DFT results

Ga$_3$BN$_2$P$_2$ (Pm, No. 6) by PET-OMat-S (machine-learned potential) (remark: without LO-TO splitting) -> highest Γ-point phonon frequency 822 cm^-1